Simulation summary

DFT (r2SCAN) gives Nb2MnC2 (space group P-3m1) a unit-cell volume of 61.30 Å³, a number of atoms in the cell of 5 and a volume per atom of 12.26 Å³. HSEsol gives Li2Se (space group P4/nmm) a unit-cell volume of 98.82 Å³ and a number of atoms in the cell of 6. PET-MAD-S 1.6 (machine-learned potential) gives CuPdCa3 (space group P2_1/m, #11) a unit-cell volume (Z = 2) of 259.4 Å³ and a volume per atom of 25.94 Å³. DFT (r2SCAN) gives Sn2HfO4 (space group P4_2/mbc, #135) a unit-cell volume of 481.9 Å³ and a number of formula units Z of 4. DFT (r2SCAN) predicts that V2Cu2BaO8 (space group P-1, #2) has a unit-cell volume of 168.5 Å³ and a number of formula units Z of 1. PET-MAD-S 1.6 (machine-learned potential) predicts that Al4P3As (space group R3m) has a unit-cell volume (hexagonal axes, 24 atoms) of 506.4 Å³ and a volume per atom of 21.10 Å³. DFT (PBE) gives Mo4ZrN5 (space group Immm) a unit-cell volume (20 atoms) of 212.1 Å³. MACE-MPA-0 (machine-learned potential) predicts that Al4YTb (space group P6/mmm, #191) has a unit-cell volume (6 atoms) of 125.2 Å³ and a volume per atom of 20.86 Å³. DFT (PBEsol) predicts that Ag2HgGeS2Te2 (space group Aem2) has a unit-cell volume (32 atoms) of 851.1 Å³ and a volume per atom of 26.60 Å³. r²SCAN+rVV10 gives Sr6As3O2 (space group I4/mmm, #139) a unit-cell volume (Z = 2) of 588.3 Å³. hybrid DFT (HSE06) gives PdHf2N (space group R3m, #160) a unit-cell volume (hexagonal axes, 12 atoms) of 182.0 Å³. DFT (PBE) gives BeScGe (space group P6_3/mmc, #194) a unit-cell volume (Z = 2) of 94.02 Å³. r²SCAN+rVV10 predicts that Ag2BaNaTe4 (space group I4mm, #107) has a unit-cell volume of 464.5 Å³, a number of formula units Z of 2 and a volume per atom of 29.03 Å³. DFT (r2SCAN) gives VSrSi2O6 (space group C2/c, #15) a unit-cell volume (Z = 4) of 472.0 Å³. r²SCAN+rVV10 predicts that cesium silver bismuth iodide (Cs2AgBiI6) (space group P-3m1, #164) has a unit-cell volume of 425.4 Å³ and a number of atoms in the cell of 10. DFT (PBEsol) predicts that Ga4PAs3 (space group Pmm2) has a unit-cell volume of 175.9 Å³ and a number of formula units Z of 1. DFT (r2SCAN) gives ZnMg5O6 (space group P-3m1, #164) a unit-cell volume of 112.4 Å³ and a number of atoms in the cell of 12. PBE+D3(BJ) predicts that CdSnSb2 (space group I-42d) has a unit-cell volume of 553.7 Å³ and a number of atoms in the cell of 16. vdW-DF-cx predicts that HfWS3Se (space group P3m1, #156) has a unit-cell volume of 119.0 Å³ and a number of formula units Z of 1. r²SCAN+SOC gives Au2Ge2BiSb (space group Pm, #6) a unit-cell volume of 137.6 Å³, a number of atoms in the cell of 6 and a volume per atom of 22.94 Å³. PET-OMat-S (machine-learned potential) predicts that AgSn5Sb4 (space group I4/mmm) has a unit-cell volume (Z = 2) of 576.0 Å³ and a volume per atom of 28.80 Å³. rSCAN gives RuYPO (space group P4/nmm, #129) a unit-cell volume (8 atoms) of 124.3 Å³. DFT (r2SCAN) gives ZrHfCaN3 (space group P3m1, #156) a unit-cell volume (18 atoms) of 227.9 Å³. SevenNet-l3i5 (machine-learned potential) gives Y2ScAlO6 (space group R-3) a unit-cell volume (hexagonal axes, Z = 3) of 350.5 Å³.